Calculations on VCr (No. 221) with r2SCAN yield an ε_2^inter(0.5 eV) of 19, an ε_2^inter(0.75 eV) of 6.0, an ε_2^inter(1 eV) of 9.7, an ε_2^inter(1.25 eV) of 7.2, an ε_2^inter(1.5 eV) of 9.4 and an ε_2^inter(2 eV) of 23. Calculations on MgCu5 (No. 155) with r2SCAN yield an ε_2^inter(3 eV) of 6.5 and an ε_2^inter(5 eV) of 6.0. With r2SCAN, we obtain for SrCaMg2In2 (No. 164) an ε_2^inter(3 eV) of 11 and an ε_2^inter(5 eV) of 3.5. With r2SCAN, we obtain for Hf2RhGe2 (P4/mbm) an ε_2^inter(0.5 eV) of 10, an ε_2^inter(0.75 eV) of 24, an ε_2^inter(1 eV) of 24, an ε_2^inter(1.25 eV) of 24, an ε_2^inter(1.5 eV) of 20 and an ε_2^inter(2 eV) of 18. Calculations on La2Ni3SnGe4 (No. 115) with r2SCAN yield an ε_2^inter(0.5 eV) of 52, an ε_2^inter(0.75 eV) of 36, an ε_2^inter(1 eV) of 28, an ε_2^inter(1.25 eV) of 28, an ε_2^inter(1.5 eV) of 22 and an ε_2^inter(2 eV) of 20. Calculations on Zr3Rh4 (No. 148) with r2SCAN yield an ε_2^inter(3 eV) of 20 and an ε_2^inter(5 eV) of 14. Calculations on Zr2CuGa3 (No. 8) with r2SCAN yield an ε_2^inter(3 eV) of 17 and an ε_2^inter(5 eV) of 14. With r2SCAN, we obtain for Sr2InAl (Amm2) an ε_2^inter(0.5 eV) of 15, an ε_2^inter(0.75 eV) of 19, an ε_2^inter(1 eV) of 20, an ε_2^inter(1.25 eV) of 20, an ε_2^inter(1.5 eV) of 22 and an ε_2^inter(2 eV) of 11. With r2SCAN, we obtain for Pd8In2As (No. 71) an ε_2^inter(0.5 eV) of 81, an ε_2^inter(0.75 eV) of 46, an ε_2^inter(1 eV) of 31, an ε_2^inter(1.25 eV) of 26, an ε_2^inter(1.5 eV) of 23 and an ε_2^inter(2 eV) of 16. With r2SCAN, we obtain for Ti4RuZn3 (No. 123) an ε_2^inter(0.5 eV) of 47, an ε_2^inter(0.75 eV) of 38, an ε_2^inter(1 eV) of 33, an ε_2^inter(1.25 eV) of 30, an ε_2^inter(1.5 eV) of 31 and an ε_2^inter(2 eV) of 23. Calculations on Y2Rh5B4 (No. 69) with r2SCAN yield an ε_2^inter(3 eV) of 9.8 and an ε_2^inter(5 eV) of 8.6. Calculations on Zr2CuAs4 (No. 115) with r2SCAN yield an ε_2^inter(3 eV) of 17 and an ε_2^inter(5 eV) of 10.